Task: estimate the r2SCAN+U result for HgCuPbO4 [Imma].
Answer: field gradient Vzz (Pb) -20.3 ×10²¹ V/m², field gradient's asymmetry (Pb) 0.39, field gradient Vzz (Cu) -15.3 ×10²¹ V/m², field gradient's asymmetry (Cu) 0.14, quadrupole coupling size (Cu) 81.3 MHz and highest NQR line (Cu) 40.8 MHz

Q: What does r²SCAN give for WTa3Zr2 [R-3m]?
A: The field gradient Vzz (Zr) is 3.56 ×10²¹ V/m², the field gradient's asymmetry (Zr) is 0.00, the quadrupole coupling size (Zr) is 15.2 MHz, the highest NQR line (Zr) is 4.55 MHz, the field gradient Vzz (Ta) is 8.23 ×10²¹ V/m² and the field gradient's asymmetry (Ta) is 0.37.

Q: What does r²SCAN give for InZr4C2Te [P-6m2]?
A: The field gradient Vzz (Te) is 11.9 ×10²¹ V/m² and the field gradient's asymmetry (Te) is 0.00.

Task: estimate the r2SCAN+rVV10 result for C12H16Br2CuN8 [C2/c].
Answer: field gradient Vzz (Cu) -3.81 ×10²¹ V/m², field gradient's asymmetry (Cu) 0.13, quadrupole coupling size (Cu) 20.3 MHz, highest NQR line (Cu) 10.2 MHz, field gradient Vzz (Br) 4.47 ×10²¹ V/m² and field gradient's asymmetry (Br) 0.77